Computed values

formula; symmetry; experiment; theory; remark; enthalpy of formation [eV atom⁻¹]
LiBiO2(OH)2; Pm; -; r2SCAN+D4; -; -1.2
ordered Cd0.8Zn0.2O; R3m; -; r2SCAN; -; -1.2
ordered Rb0.5K0.5MgP; P4mm; -; r2SCAN+rVV10; -; -0.8
Nb5Fe3; Im-3m; -; r2SCAN; -; 0.1
AgBSe2; I-42d; -; r2SCAN; -; -0.1
UV2O6; P42/mnm; -; r2SCAN+U; -; -2.8
Re2C; R3m; -; r2SCAN; -; 0.0
La3ZnGa2; P-3m1; -; r2SCAN; -; -0.5
La2VN3; Immm; -; r2SCAN; -; -1.4
HfRhCoGa; F-43m; -; r2SCAN; doubtful: it includes the strain energy of another functional's geometry; -0.7
Sr2PtPdPb4; Amm2; -; vdW-DF-C09; doubtful: it includes the strain energy of another functional's geometry; -0.6
Th2Ge3Sb; Amm2; -; r2SCAN; -; -0.7
KTlNpCl6; P-31c; -; r2SCAN+U; -; -2.0
AlSi4C4N; R3m; -; r2SCAN; -; -0.5
MnFeAs; P-62m; -; r2SCAN; -; -0.2
Li2HgNiF6; P21/c; -; r2SCAN+U; -; -2.4
Tl2Fe3S4; Ibam; -; r2SCAN; -; -0.5
Ca3Ti5O12; C2/c; -; r2SCAN+U; -; -3.4
K2TiTeO6; R3; -; r2SCAN; -; -2.1
Y2SiMoO8; I-4; -; HSE06; -; -3.0
FeSi2; P4/mmm; formation enthalpy -77.8 kJ/mol (tetragonal); r2SCAN; -; -0.2
TaOsP; P-62m; -; PBEsol; -; -0.6
Ca2PdH4; Pnma; -; r2SCAN; -; -0.6
ErPdIn; P-62m; -; r2SCAN; -; -0.9
Y3Sc2AlN6; Cm; -; LAK; doubtful: it includes the strain energy of another functional's geometry; -1.7
YbMn2Ge2; I4/mmm; -; MS-B86bl; not the ground state; -0.5
C18H16FNO2; P21; -; r2SCAN+rVV10; -; -0.2
MgIr2Sn2; P-3m1; -; HSE06; -; -0.4
CsAg2TlSe2; P-3m1; -; r2SCAN; -; -0.6
C7H3NO4Zn; Pna21; -; r2SCAN+rVV10; -; -0.5
Cu2ZnGeS2Se2; Pmn21; -; SevenNet-l3i5 (machine-learned potential); -; -0.4
GaAs3Se2; Pm; -; r2SCAN; -; -0.1